Within r²SCAN, quasi-harmonic to first order, B₂NiO₆Sn (space group R3̄) is found to have an αV/3 at 300 K (r2SCAN) of 6.1 ×10⁻⁶ K⁻¹, an average linear thermal expansion coefficient from 300 to 1000 K calculated with r2SCAN of 7.6 ×10⁻⁶ K⁻¹, an average Grüneisen parameter at 300 K (r2SCAN) of 1.12 and a thermal pressure coefficient αK_T at 300 K calculated with r²SCAN of 3.02 MPa/K.
Within r²SCAN+rVV10, Ag(001) bonded to ZrO2-ended BaZrO₃(001) (cubic perovskite type) (remark: this method failed a lab check: a work of adhesion's change between two substrates) is found to have a work of separation W_sep of 0.880 J/m2, a Wad (capped at 2γ_metal) of 0.883 J/m2 and a Young contact angle θY of 109 deg.
F₃Sb (space group Pnma) was studied in r²SCAN with spin–orbit coupling, where its valence-band spin splitting equals 0.00 meV, its spin-splitting coefficient αVB equals 0.00 eV Å, its SOC-induced conduction-band spin splitting equals 0.00 meV and its conduction-band spin-splitting coefficient α equals 0.00 eV Å.
Within r²SCAN with HSE06 band edges, the point defect Li_Sr in Ge₃O₈Sr₂ (space group C2/m) (in the growth that favours it most) is found to have a midgap formation energy of 0.44 eV.
Within r2SCAN meta-GGA, stannite-type CdCu₂SnTe₄ (+1.2% biaxial strain in the (110) plane) (remark: doubtful: the gap is so narrow that the bands may be crossed or inverted) is found to have a calculated band gap Eg of 0.05 eV.
Within r²SCAN+rVV10 with HSE06 band edges, P6₃/mmc Ti₂AlN(101̄0)/F4̄3m GaSb(110) (remark: this method failed a lab check: a barrier's change between two metals on one substrate) is found to have an n-type Schottky barrier of 0.51 eV and a p-type Schottky barrier of 0.11 eV.
Mg2MoO5 (space group C2) was studied in r2SCAN meta-GGA, where its hole conductivity effective mass (directional harmonic mean) equals 2.657 m₀.
Within r²SCAN+rVV10, stannite Cu2HgSnSe4 (space group I-42m) is found to have a formation energy per atom of -0.32 eV atom⁻¹.